Computed values

YAl$_5$ in P6$_3$22 by r²SCAN -> free-carrier plasma energy without interband screening 4.13 eV, minimum principal-axis bare plasma energy ħω_p,min 3.34 eV, energy of the lowest-lying plasmon 15.03 eV, plasmonic quality factor −ε$_1$/ε$_2$ at 633 nm 0.63, solar absorptance of an opaque sample 25 %, daylight transmittance of a 10 nm film 11 %
Y3Pt3Al8 in C2/m by r²SCAN -> interband part of Im ε(ω) at a photon energy of 0.5 eV 64, interband part of Im ε(ω) at a photon energy of 0.75 eV 40, interband part of Im ε(ω) at a photon energy of 1 eV 36, interband part of Im ε(ω) at a photon energy of 1.25 eV 35, interband part of Im ε(ω) at a photon energy of 1.5 eV 30, interband part of Im ε(ω) at a photon energy of 2 eV 20
TiGeTe6 in C2/m, sheet, 2 layers by PET-OMat-S+D3(BJ) (machine-learned potential) -> cleaving energy 0.45 J m-2
K$_3$LiNp$_2$Te$_6$ in C2/m by r²SCAN+rVV10 -> cohesive energy of the solid 3.67 eV atom⁻¹, mass density 5.38 g/cc, heat of formation with spin-orbit effects included -1.225 eV atom⁻¹